First-principles data

We ran r2SCAN+rVV10 on Ba3La3MgTe8 (R-3m) and found that its elastic shear modulus is 19.4 GPa, its Young's modulus is 49.8 GPa, its transverse contraction ratio is 0.29, its density ρ is 5.26 g cm⁻³, its inverse volume compressibility is 39.0 GPa and its AU is 2.2.
We ran r2SCAN meta-GGA on Ta8N (P42/mnm) and found that its elastic shear modulus is 81.8 GPa, its Young's modulus is 219 GPa, its transverse contraction ratio is 0.34, its density ρ is 16.2 g cm⁻³, its inverse volume compressibility is 225 GPa and its AU is 0.16.